Compound & Space group & Functional & Remark & avg. NN distance at the Rh site (2 neighbors) [Å] \\
\hline
hexagonal YRh & P6$_{3}$/mmc, hexagonal & r2SCAN meta-GGA & doubtful: a label or description may not fit the structure that was computed & 2.823 \\